DFT results

L12 Pt$_3$Zn(110) surface, a half-occupied layer of PtZn termination above 2 Pt; r2SCAN meta-GGA; surface energy 1.87 J/m²
BaSrHfSnO$_6$ (F-43m); r2SCAN meta-GGA (remark: has imaginary modes); most imaginary phonon frequency -106 cm-1; highest phonon frequency 816 cm-1
Li8SrCd4 (I4/mmm); r2SCAN meta-GGA; mean Bader charge (Li) 0.84 e; mean Bader charge (Sr) 1.27 e; mean Bader charge (Cd) -2.01 e
CuAlO$_2$(10-10) [P6$_3$/mmc] with a Ba$_2$ZnO$_3$(001) [C2/c] overlayer; r2SCAN+rVV10 with HSE06 band edges; valence offset (film less substrate) -0.74 eV; conduction offset (film less substrate) 0.22 eV
Cs2CdNiF6 (Fm-3m); HSE06 hybrid DFT (remark: not the ground state); calculated widest gap near the Fermi level 5.553 eV; calculated gap between filled and empty levels 5.553 eV; largest spin moment on one atom 1.808 μB
Cs$_2$VI$_4$Br$_2$ (P-1); r2SCAN+U+rVV10; sizes of spin moments (with spin-orbit coupling, V) 1.24 μB; net spin moment (with spin-orbit coupling) 1.05 μB per formula unit
Ti$_2$MoC$_2$ (C2/m); r2SCAN meta-GGA (remark: metallic, and in good metals electrons carry most of the heat); bulk over shear modulus 1.99; longitudinal sound speed 7.36 km/s; transverse sound speed 4.04 km/s; mean sound speed 4.50 km/s; Debye temperature 588 K; minimum lattice thermal conductivity 1.7 W/(m K)
CaYBi (I4/mmm); r2SCAN+rVV10; resistivity times mean free path along worst axis 151 ×10⁻¹⁶ Ω m²; spin polarisation of current 49 %
Y$_5$PSe$_5$ (C2/m); r2SCAN+rVV10; wavelength (dip in reflectance) 650 nm; reflectance (dip in reflectance) 8 %
Ag$_2$Au$_5$Al$_3$ (C2/c); r2SCAN meta-GGA; states at the Fermi level per eV per atom of its element (Ag 4d) 0.050; states at the Fermi level per eV per atom of its element (Au 5d) 0.062; states at the Fermi level per eV per atom of its element (Al 3p) 0.29
HfTiSe$_2$Te$_2$ (P2/m), uniaxial [010] strain of +2%; rVV10; calculated band gap 0.00 eV
ordered EuSe$_{0.25}$Te$_{0.75}$ (R-3m); HISS; largest spin moment on one atom 6.966 μB